Formula; Space group; Theory; Result
C6H6ClN (chloroaniline); P2_1/m, no. 11; r2SCAN+D3(BJ); volume of the unit cell (28 atoms) 297.4 Å³
Li4OBr2; Fmmm, no. 69; PBEsol+D3; unit cell volume (Z = 4) 402.4 Å³
BaCuGe2; R-3m; r2SCAN; "conventional cell volume (hexagonal axes) 274.8 Å³; number of formula units Z 3"
CaRu2ZrO6; R32, no. 155; MACE-MPA-0 (machine-learned potential); conventional cell volume (hexagonal axes, Z = 3) 338.4 Å³
Cu2HgSiTe2Se2; C2, no. 5; HSE06+D3; "unit cell volume 386.1 Å³; number of atoms in the cell 16"
Zn3ScN3; P6_3/mmc, no. 194; r2SCAN; unit cell volume (Z = 2) 159.5 Å³
GaTeI; Pnma, no. 62; r2SCAN+rVV10; "volume of the conventional unit cell 418.4 Å³; number of formula units Z 4"
NbMo; Pm-3m, no. 221; r2SCAN; unit-cell volume (Z = 1) 33.37 Å³
TiMoN2; P-6m2, no. 187; r2SCAN; "unit cell volume 39.50 Å³; number of formula units Z 1"
Ba2HgCdTe4; I-42m, no. 121; r2SCAN; "cell volume 542.9 Å³; number of formula units Z 2"
ordered Zn0.75Hg0.25S; Pmm2, no. 25; Stillinger-Weber (force field); volume of the unit cell (8 atoms) 168.6 Å³
TaNbS2Se2; P-6m2; PBE+D3(BJ); "volume of the conventional unit cell 120.1 Å³; number of atoms in the cell 6"
HgF; I4/mmm; rev-vdW-DF2; conventional cell volume (8 atoms) 152.1 Å³
anatase titanium dioxide; I4_1/amd, no. 141; PBEsol; "volume of the unit cell (12 atoms) 136.6 Å³; volume per atom 11.38 Å³"
TeS2 (tellurium disulfide); C2, no. 5; r2SCAN+D4; cell volume V (6 atoms) 165.5 Å³
SrCu2In3; Cmcm, no. 63; r2SCAN; conventional cell volume (24 atoms) 536.2 Å³